Calculated properties

When Co₄Al₃Ge [Pmmm] is calculated with r2SCAN (remark: doubtful: it includes the strain energy of another functional's geometry), the formation energy is -0.41 eV per atom. We ran r2SCAN+rVV10 and r2SCAN on W₂MoTe₂Se₄ [P3m1] and found that its mean longitudinal polar phonon is 31 meV. We ran r2SCAN+rVV10 on Rb₂Cd₂Si₂O₇ [P3̄1m] and found that its density is 5.40 g/cm³, its energy above competing phases is 6 meV/atom and its cohesive energy is 4.92 eV/atom. When NaNpO3 [Cc] is calculated with r2SCAN, the volume is 14.3 Å³ per atom.